Simulation summary

F1 La1 Se1 in P-6m2, holes in the valence band | r2SCAN + spin-orbit coupling | maximum PF/τ at 300 K with a Seebeck coefficient of at least 100 μV/K in magnitude 6.0 ×10¹⁰ W/(m K² s)
F5 H2 K2 O1 V1 in C2/c, neutral vanadium vacancy, 44-atom supercell | CAM-B3LYP | calculated widest DOS gap near the Fermi level EF 6.786 eV | calculated HOMO-LUMO gap 6.786 eV | total magnetization of the cell 3 μB | highest spin magnetic moment among all atomic sites 0.985 μB